[r²SCAN] cubic Ir₂Y (Fd3̄m), using the YAl₂ cell parameters: N(E) within ~0.2 eV of EF = 0.664 states/eV per atom, direction-averaged Drude plasma frequency = 2.531 eV, orientation-averaged ρλ product = 24.08 10⁻¹⁶ Ω m²
[RPBE] BaAu2 (P6/mmm): N(E) within ~0.2 eV of EF = 0.307 states/eV per atom, average vF = 7.097 10⁵ m/s
[PBEsol] hcp Cd (P63/mmc), at 4 GPa: N(E) within ~0.2 eV of EF = 0.245 states/eV per atom, average vF = 12.54 10⁵ m/s
[PBEsol] hexagonal TaC (P6̄m2), using the WC cell parameters: N(E) within ~0.2 eV of EF = 0.682 states/eV per atom, average vF = 4.340 10⁵ m/s